Calculated properties

* HfSiTe (P4/nmm): r2SCAN+rVV10 electrons per atom (filled shells, Hf 5d) 3.1, band centre from the Fermi level (filled shells, Hf 5d) -2.94 eV, electrons per atom (filled shells, Si 3p) 2.8, electrons per atom (filled shells, Te 5s) 1.7, band centre from the Fermi level (filled shells, Te 5s) -11.59 eV, electrons per atom (filled shells, Te 5p) 4.3
* CsTmZnSe3 (Cmcm), Ba at the Cs position: HSE (remark: 4f levels left out) transition level above valence band (+1/-1) 2.84 eV, transition level below conduction band (+1/-1) 0.23 eV
* wurtzite AlN (P63mc), Be at the Al position next to C at the N position: HSE transition level above valence band (0/-1) 1.76 eV, transition level below conduction band (0/-1) 3.83 eV, transition level above valence band (-1/-2) 2.90 eV, transition level below conduction band (-1/-2) 2.70 eV
* CaTe2O5 (P21/c), Cl at the O position, Wyck. 4e, frac. coords 0.48 0.61 0.09, defect's lowest-energy growth limit: r2SCAN with HSE06 band edges formation energy with Fermi level at valence band top (charge +1) -1.40 eV, formation energy with Fermi level at valence band top (charge 0) 1.19 eV, formation energy with Fermi level at valence band top (charge -1) 4.21 eV
* SbTe2 (Cmce): r2SCAN+rVV10 plasma frequency 5.07 eV, rms Fermi velocity 7.96 ×10⁵ m/s, resistivity times mean free path 16.1 ×10⁻¹⁶ Ω m², lowest plasma frequency 2.81 eV, highest plasma frequency 6.02 eV, resistivity times mean free path along best axis 12.3 ×10⁻¹⁶ Ω m²
* ordered Sr0.5Ca0.5RhGe (P4mm), Pb at the Ge position (site 2 of 2), x_Pb = 25%: r²SCAN (remark: doubtful) lattice constant c 7.287 Å
* PbTi2O6 (C2/m), neutral O-site vacancy, 4i, frac. coords. 0.02 0 0.69, μ_O at the O-rich limit: r²SCAN unrelaxed formation energy 3.53 eV, change of net moment 0.0 μB
* Rb2Te3 (Pnma), O on Te's site, site 4c at 0.24 0.25 0.78: r2SCAN+rVV10 with HSE06 band edges (remark: further charges may be stable) unpaired electrons (charge +1) 1, unpaired electrons (charge 0) 0.00, unpaired electrons (charge -2) 0.00
* TiIn (Pmma): r²SCAN states at the Fermi level 0.49 per eV per atom
* CdIn2S4 (I4/m): r²SCAN lowest optical phonon at the zone centre (negative if imaginary) 67.31 cm⁻¹
* Cs2TeO2F4 (I4/mmm): HSE energy of formation -2.2 eV/atom
* BaYMn2O6 (C2/m): r2SCAN+U elastic constant (C46) 0.3 GPa
* K2SbF5 (Cmcm), (001) surface, ending in 2 F over K2SbF, from the bulk band edges: HSE surface electron affinity 1.3 eV
* Ce3CoGe3 (Imm2): r²SCAN energy of formation -0.7 eV/atom
* ordered Sn0.5Ge0.5S2 (C2/m): HSE calculated band gap 1.8 eV
* ScTaC (Pmmn): r²SCAN shear modulus 86.0 GPa, Young's modulus 213 GPa, Poisson ratio 0.24, density 8.53 g/cm³, hydrostatic bulk modulus 120 GPa, universal anisotropy index 1.9
* ordered Cd0.6Hg0.2Zn0.2S (P1), Cu at the Cd position (site 1 of 3), 1 in every 9 substituted: TM calculated widest gap near the Fermi level 0.728 eV, calculated gap between filled and empty levels 0.000 eV
* Sr3Pd4Sb4 (Immm): r2SCAN+rVV10 electrons per atom (filled shells, Pd 4d) 9.5, band centre from the Fermi level (filled shells, Pd 4d) -3.12 eV, electrons per atom (filled shells, Sb 5s) 1.7, band centre from the Fermi level (filled shells, Sb 5s) -9.76 eV, electrons per atom (filled shells, Sb 5p) 3.9, band centre from the Fermi level (filled shells, Sb 5p) -2.98 eV
* K3La(AsO4)2 (P21): r²SCAN (remark: signs depend on the cell's orientation) ions' part of the Pockels coefficient (r22) 0.88 pm/V, ions' part of the Pockels coefficient (r12) -0.43 pm/V, ions' part of the Pockels coefficient (r32) 0.17 pm/V, ions' part of the Pockels coefficient (r52) 0.15 pm/V, ions' part of the Pockels coefficient (r41) 0.15 pm/V, ions' part of the Pockels coefficient (r43) 0.05 pm/V
* NdSeF (P4/nmm), (100) facet, 6.0 Å thick film: GGA-PBEsol surface electron affinity 4.8 eV
* Bi4V2O11 (Cm): r²SCAN distance to the next valence band 0.40 eV
* SrCuZnGa2 (I-4m2): r²SCAN elastic constant (C11) 123 GPa, elastic constant (C12) 21.3 GPa, elastic constant (C13) 49.7 GPa, elastic constant (C33) 92.9 GPa, elastic constant (C44) 28.2 GPa, elastic constant (C66) 24.6 GPa
* Na2Al2SnS6 (C2/m): r²SCAN hole mass (along a) 0.41 m_e, hole mass (along b) 0.61 m_e, hole mass (normal to the ab plane) 24 m_e
* TiN(001) on KBr(110) (rock salt type): r2SCAN+rVV10 (remark: this method failed a lab check: a work of adhesion's change between two substrates) work of separation 0.360 J/m², work of adhesion (at most twice the metal's surface energy) 0.364 J/m², contact angle 143 degrees
* SrAl2Ge2O8 (C2/c): r²SCAN energy above hull 12 meV/atom, cohesive energy 5.70 eV/atom, density 3.66 g/cm³
* ordered Mg0.5Cd0.5ZnZr (Imma): r²SCAN mean distance from Cd to its 12 nearest neighbours 3.013 Å
* YOF (Pnma), interstitial O, in the growth environment that most promotes this defect: r2SCAN with HSE06 band edges formation energy with Fermi level at valence band top (charge +2) 0.64 eV, formation energy with Fermi level at valence band top (charge +1) 1.49 eV, formation energy with Fermi level at valence band top (charge 0) 2.45 eV, formation energy with Fermi level at valence band top (charge -1) 4.61 eV, formation energy with Fermi level at valence band top (charge -2) 6.32 eV
* SrSnO3/SrZrO3, pseudomorphic on SrZrO3(001): a dielectric-dependent hybrid with spin–orbit coupling hole barrier from the first layer into the second -0.069 eV, calculated first layer's gap 4.023 eV, calculated second layer's gap 5.925 eV
* ordered MoTe0.5Se1.5 (P-6m2): r2SCAN+rVV10 energy above hull 23 meV/atom, cohesive energy 4.39 eV/atom, density 7.06 g/cm³, formation energy with spin-orbit coupling -0.615 eV/atom
* NbV5Hg2 (P-4m2), double counting: fixed, bands: r2scan, kelvin: 600: r2SCAN+DMFT at 600 K with a fixed double counting, paramagnetic paramagnet's gap by DMFT 0.0 eV, paramagnet's largest lasting local moment along one axis by DMFT 0.69 μB, largest instantaneous local moment along one axis by DMFT 2.04 μB
* Ca4Se3 (R-3m): optPBE-vdW energy of formation -1.8 eV/atom
* Y5NbN6 (C2/m): r²SCAN energy of formation -1.8 eV/atom